## orthorhombic CsAs2S3 (space group Imm2, No. 44)
an optimally tuned hybrid (PBE-based) results
tuned percentage of short-range HF exchange: 30.1 %
spread of the Wannier function used for tuning: 2.55 Å²

## tetragonal cesium platinum oxide (Cs3PtO4) (space group I4/mmm, No. 139)
HSE06 results
remark: doubtful: the cells may be in different spin or electronic states, so their differences needn't come from the stated change
near-Fermi-level density of states (DOS, window half-width ≈ 0.2 eV): 1.117 states/eV per atom

## LiCuHfBr6 (space group R3), +0.75% shear strain between [1-100] and [0001]
PET-OMat-S+D3(BJ) (machine-learned potential) results
remark: without LO-TO splitting
top zone-centre optical mode: 257 1/cm

## hexagonal intermetallic SrSn2 (space group P63mc, No. 186)
r²SCAN results
mean atomic volume: 34 Å3/atom

## monoclinic Ba2CN2Br2 (space group C2/m, No. 12), -1% biaxial strain in the (001) plane
r²SCAN results
lowest zone-center optical phonon frequency (negative if imaginary): 60.88 1/cm
average high-frequency dielectric constant: 3.190
directionally averaged long-wavelength refractive index: 1.786

## Lu5Ni19B6 (space group P6/mmm)
r²SCAN results
ε_2^inter(3 eV): 10
ε_2^inter(5 eV): 8.1

## tetragonal intermetallic Mg4FeRh5 (space group P4/mmm, No. 123), Rh-site Pt (site 2 of 3), 10% Pt
PBEsol+DMFT results
long-time d-shell moment in the paramagnet (maximum over sites): 2.903 μB
largest instantaneous d-shell magnetic moment: 3.048 μB

## cubic intermetallic Ti2MoRu (space group Fm-3m, No. 225)
LDA results
near-Fermi-level density of states (DOS, window half-width ≈ 0.2 eV): 0.912 states/eV per atom
mean Fermi velocity ⟨v_F⟩: 5.022 10⁵ m/s
Voigt–Reuss–Hill shear modulus: 77.90 GPa
aggregate Young's modulus Y (VRH): 209.4 GPa
second-order elastic constant C11: 372.5 GPa
second-order elastic constant C12: 149.0 GPa

## orthorhombic intermetallic RhCuZnGa (space group Pmmm, No. 47)
r²SCAN results
mean net atomic charge of Rh from Bader analysis: -0.67 e
mean net atomic charge of Cu from Bader analysis: -0.07 e
mean net atomic charge of Zn from Bader analysis: 0.34 e
mean net atomic charge of Ga from Bader analysis: 0.39 e

## amorphous Mg44Si38Al18 oxide
r²SCAN results
remark: a learned potential made the glass
ΔE_form: -2.959 eV/atom

## tetragonal intermetallic Sc4TiCu5 (space group P4/mmm, No. 123)
r²SCAN results
bulk modulus B_0: 102 GPa

## Pt2Ge (11-21)/V2AlC (0001) interface
r²SCAN+rVV10 results
ideal work of separation: 4.96 J/m²
smallest cross-interface atomic separation: 2.53 angstrom
ΔΦ (film relative to the substrate): 0.35 eV